Calculated properties

According to r2SCAN+SOC, C6H7CdI2NO (P-1) has a valence-band spin-splitting energy of 0.00 meV, a valence-band spin-splitting coefficient α of 0.00 eV Å, a SOC-induced conduction-band spin splitting of 0.00 meV and a k-linear conduction-band spin-splitting coefficient of 0.00 eV Å.
According to PBEsol, Cu1 Pt3 (P4/mmm) has a basal-plane ρλ of 4.555 10⁻¹⁶ Ω m² and an out-of-plane (c-axis) ρλ product of 5.899 10⁻¹⁶ Ω m².
According to HSE06, F on O's site next to Zr on Hf's site in HfO2 (Pca21) (remark: shallow levels aren't counted) has a maximum stable charge of 1 e.
At the r2SCAN+rVV10 level, C₁₄H₁₆N₂ (P2₁/c) shows a ∂E_g/∂p of -73.4 meV/GPa, a calculated ∂E_g/∂(ln V) of 0.94 eV, a calculated logarithmic volume derivative of the minimum direct bandgap of 0.99 eV and a bulk modulus B of 12.8 GPa.